First-principles data

HZO [Pc], La_Zr–Si_Hf, long-range-ordered alloy
functional: PBE0
remark: the host may rearrange around La_Zr–Si_Hf(+1); the host may rearrange around La_Zr–Si_Hf(+2)
E(2+/1+) - E_VBM: 0.80 eV

Ca5Al2Sb6 [Pbam], point defect H_i
functional: hybrid DFT (HSE06)
E(1+/1-) - E_VBM: 0.17 eV
E_CBM - E(1+/1-): 0.46 eV